Computed values

C18Ca [No. 189]; r²SCAN+rVV10; reflection dip wavelength λ_dip 460 nm; reflectance at the dip minimum 14 %
N4Sc4Zr [No. 87]; r²SCAN; reflection dip wavelength λ_dip 460 nm; reflectance at the dip minimum 19 %
CaLaIrGe2 [C2/m]; r²SCAN; reflection dip wavelength λ_dip 570 nm; reflectance at the dip minimum 40 %
HfTi2V [No. 123]; r²SCAN; reflection dip wavelength λ_dip 480 nm; reflectance at the dip minimum 46 %
CaInPd [No. 189]; r²SCAN; reflection dip wavelength λ_dip 450 nm; reflectance at the dip minimum 42 %
Ir2NTa4 [No. 227]; r²SCAN; reflection dip wavelength λ_dip 400 nm; reflectance at the dip minimum 42 %
Pt6ScTi [No. 123]; r²SCAN; reflection dip wavelength λ_dip 420 nm; reflectance at the dip minimum 59 %
Ge2ScY [No. 26]; r²SCAN; reflection dip wavelength λ_dip 650 nm; reflectance at the dip minimum 41 %
Hf4MgTe8 [No. 166]; r²SCAN+rVV10; reflection dip wavelength λ_dip 460 nm; reflectance at the dip minimum 23 %
Ga2Pd5Zr [No. 139]; r²SCAN; reflection dip wavelength λ_dip 650 nm; reflectance at the dip minimum 48 %
CaPtAl2 [R3m]; r²SCAN; reflection dip wavelength λ_dip 680 nm; reflectance at the dip minimum 55 %
Ag3Ga4InSr2 [No. 115]; r²SCAN; reflection dip wavelength λ_dip 410 nm; reflectance at the dip minimum 45 %